At the HSE06 level, In_Ta in a-O0.7143Ta0.2857 (⟨…⟩ over sites) (remark: this method missed its lab check; a learned potential made the glass; only 1 of 6 sites gave a value) shows a vertical (Franck–Condon) -2 → -1 transition level above the VBM of 0.12 eV and a vertical defect level below E_c, charge state -2 to -1 of 4.77 eV.
According to HSE06, Pt_i in a-N-Si (42.9 at.% Si, balance N) (⟨…⟩ over sites) (remark: this method missed its lab check in oxides; a learned potential made the glass) has a vertical (Franck–Condon) +2 → +1 transition level above the VBM of 2.29 eV, a vertical defect level below E_c, charge state +2 to +1 of 1.94 eV, a vertical (Franck–Condon) +1 → 0 transition level above the VBM of 2.05 eV, a vertical defect level below E_c, charge state +1 to 0 of 2.16 eV, a vertical (Franck–Condon) 0 → +1 transition level above the VBM of 0.09 eV and a vertical defect level below E_c, charge state 0 to +1 of 4.13 eV.
According to HSE06, Os on Mg's site in amorphous MgAl2O4 (mean over sites) (remark: this method missed its lab check; a learned potential made the glass) has a vertical (Franck–Condon) +1 → 0 transition level above the VBM of 4.66 eV, a vertical defect level below E_c, charge state +1 to 0 of 0.51 eV, a vertical (Franck–Condon) 0 → +1 transition level above the VBM of 1.80 eV, a vertical defect level below E_c, charge state 0 to +1 of 3.38 eV, a vertical (Franck–Condon) -1 → 0 transition level above the VBM of 2.81 eV and a vertical defect level below E_c, charge state -1 to 0 of 2.37 eV.
At the HSE06 level, Nb_Si in a-O0.6667Si0.3333 (⟨…⟩ over sites) (remark: this method missed its lab check; a learned potential made the glass; HSE06 spreads holes too much in silica) shows a vertical (Franck–Condon) +1 → 0 transition level above the VBM of 5.61 eV, a vertical defect level below E_c, charge state +1 to 0 of 1.88 eV, a vertical (Franck–Condon) 0 → +1 transition level above the VBM of 2.84 eV, a vertical defect level below E_c, charge state 0 to +1 of 4.65 eV, a vertical (Franck–Condon) -1 → 0 transition level above the VBM of 4.20 eV and a vertical defect level below E_c, charge state -1 to 0 of 3.30 eV.
According to HSE06, Va_O in a-O0.625Al0.25Hf0.125 (⟨…⟩ over sites) (remark: this method missed its lab check; a learned potential made the glass) has a vertical (Franck–Condon) +2 → +1 transition level above the VBM of 5.40 eV, a vertical defect level below E_c, charge state +2 to +1 of 0.28 eV, a vertical (Franck–Condon) +1 → +2 transition level above the VBM of 2.32 eV, a vertical defect level below E_c, charge state +1 to +2 of 3.38 eV, a vertical (Franck–Condon) +1 → 0 transition level above the VBM of 5.34 eV and a vertical defect level below E_c, charge state +1 to 0 of 0.37 eV.
At the HSE06 level, S on O's site in amorphous Al2O3 (mean over sites) (remark: this method missed its lab check; a learned potential made the glass) shows a vertical (Franck–Condon) +2 → +1 transition level above the VBM of 4.93 eV, a vertical defect level below E_c, charge state +2 to +1 of 0.53 eV, a vertical (Franck–Condon) +1 → 0 transition level above the VBM of 2.98 eV and a vertical defect level below E_c, charge state +1 to 0 of 2.48 eV.
According to HSE06, W_Si in a-Si0.4N0.4O0.2 (⟨…⟩ over sites) (remark: this method missed its lab check in oxides; a learned potential made the glass; often inside a band) has a vertical (Franck–Condon) +1 → +2 transition level above the VBM of -0.43 eV and a vertical defect level below E_c, charge state +1 to +2 of 5.12 eV.
According to HSE06, N_i in a-O0.6Sc0.4 (⟨…⟩ over sites) (remark: this method missed its lab check; a learned potential made the glass) has a vertical (Franck–Condon) -3 → -2 transition level above the VBM of 1.37 eV and a vertical defect level below E_c, charge state -3 to -2 of 4.10 eV.
At the HSE06 level, Tl_Hf in a-O0.6667Hf0.3333 (⟨…⟩ over sites) (remark: this method missed its lab check; a learned potential made the glass; only 3 of 6 sites gave a value) shows a vertical (Franck–Condon) 0 → -1 transition level above the VBM of 2.61 eV and a vertical defect level below E_c, charge state 0 to -1 of 2.96 eV.
According to HSE06, Ru_Nb in a-O0.7143Nb0.2857 (⟨…⟩ over sites) (remark: this method missed its lab check; a learned potential made the glass) has a vertical (Franck–Condon) -3 → -2 transition level above the VBM of 2.86 eV and a vertical defect level below E_c, charge state -3 to -2 of 1.45 eV.